DFT results

When ZnSi3P2 [C2] is calculated with LAK, the unit cell volume is 952.3 Å³ and the number of atoms in the cell is 48.

We ran r2SCAN on CaZn2Al2 [I4/mmm] and found that its unit cell volume (Z = 2) is 189.9 Å³.

We ran r2SCAN+U on Ba2CaWO6 [I4/m] and found that its unit cell volume (20 atoms) is 297.0 Å³ and its volume per atom is 14.85 Å³.

We ran r2SCAN on LaIr2 [Fd-3m] and found that its unit cell volume is 456.8 Å³ and its number of formula units Z is 8.

We ran PET-OMat-S (machine-learned potential) on Pd4Cu5Sn3 [P3m1] and found that its unit cell volume is 185.4 Å³, its number of formula units Z is 1 and its volume per atom is 15.45 Å³.

When chalcopyrite CuInS2 [I-42d] is calculated with PBE0, the unit cell volume (Z = 4) is 344.0 Å³.

When MnFe [P4/mmm] is calculated with r2SCAN, the unit cell volume is 25.36 Å³ and the number of atoms in the cell is 2.

We ran r2SCAN on NbWTi2O8 [Cm] and found that its unit cell volume is 297.6 Å³ and its number of atoms in the cell is 24.

We ran HSE06 on Ir7Pd2 [P-31m] and found that its unit cell volume is 127.1 Å³ and its number of formula units Z is 1.

We ran PBE on rock-salt ScS and found that its unit cell volume (8 atoms) is 142.3 Å³.

When cubic SrF2 is calculated with PBE, the unit cell volume is 200.8 Å³ and the number of atoms in the cell is 12.

When Cd3Ga2SiO8 [Cm] is calculated with SevenNet-0 (machine-learned potential), the unit cell volume (28 atoms) is 342.2 Å³.

We ran r2SCAN on YAu2Bi [Fm-3m] and found that its unit cell volume (Z = 4) is 366.6 Å³.

We ran MACE-MPA-0 (machine-learned potential) on Pd2Si [P-62m] and found that its unit cell volume is 130.1 Å³, its number of formula units Z is 3 and its volume per atom is 14.46 Å³.

When Zr3TiC2In2 [P3m1] is calculated with PBEsol, the unit cell volume is 137.0 Å³ and the number of atoms in the cell is 8.

We ran PBEsol on NaAgHgSiTe4 [I-4] and found that its unit cell volume is 518.1 Å³ and its number of atoms in the cell is 16.

When Al2HfS5 [P-3m1] is calculated with r2SCAN+rVV10, the unit cell volume is 1320 Å³ and the number of formula units Z is 8.

We ran r2SCAN on Na2HfS3 [C2/m] and found that its unit cell volume (24 atoms) is 497.8 Å³.

We ran GFN1-xTB (tight binding) on HfTi3N4 [Cmmm] and found that its unit cell volume is 149.3 Å³, its number of formula units Z is 2 and its volume per atom is 9.330 Å³.

When Zr8Rh3Cu [P4/mmm] is calculated with r2SCAN, the unit cell volume is 232.1 Å³ and the number of atoms in the cell is 12.

We ran PBE+U on Cs2Sb2Fe2O7 [P-3m1] and found that its unit cell volume is 287.2 Å³ and its number of formula units Z is 1.

We ran r2SCAN on MAX-phase Ti2GaN and found that its unit cell volume is 103.1 Å³ and its number of atoms in the cell is 8.

We ran BEEF-vdW on CsKMgCdSb2 [Pmm2] and found that its unit cell volume is 219.6 Å³ and its number of atoms in the cell is 6.

We ran PBE on V9CrFe2Ga4 [Pm] and found that its unit cell volume is 208.6 Å³ and its number of atoms in the cell is 16.

When LaAlP2 [P3m1] is calculated with PET-OMAD-S (machine-learned potential), the unit cell volume is 107.6 Å³ and the number of atoms in the cell is 4.

We ran PBEsol on Rb2HgGeSe4 [I-42m] and found that its unit cell volume (Z = 2) is 463.0 Å³.

We ran r2SCAN on Li3Ag7Sn2 [I4/mmm] and found that its unit cell volume is 423.6 Å³ and its number of atoms in the cell is 24.

When Ba3Au2Zn2P4 [P-3m1] is calculated with r2SCAN, the unit cell volume is 267.5 Å³, the number of atoms in the cell is 11 and the volume per atom is 24.32 Å³.

When Y6Ga2N [Fm-3m] is calculated with PBEsol, the unit cell volume is 832.7 Å³ and the number of atoms in the cell is 36.

When CoOsAl2 [P4/mmm] is calculated with PET-OMAD-S (machine-learned potential), the unit cell volume (4 atoms) is 49.89 Å³.

We ran r2SCAN+rVV10 on CsRb2CaCl5 [Immm] and found that its unit cell volume (18 atoms) is 614.9 Å³.

When Ti5Zn2Sn [I4/mmm] is calculated with r2SCAN, the unit cell volume (Z = 2) is 268.6 Å³.